DFT results

## CO2 (P42/mnm, #136), pressure: 0.5 GPa
revTPSS results
remark: doubtful
hole conductivity effective mass (directional harmonic mean): 3.277 m_e